{"compound": "Cr(110) in contact with ZrC(001)", "method": "r²SCAN+rVV10", "interfacial cleavage energy [J m⁻²]": 2.96, "work of adhesion (limited to the metal's work of cohesion) [J m⁻²]": 2.96, "θ_c [deg]": 93, "interface distance d_int [angstrom]": 1.65}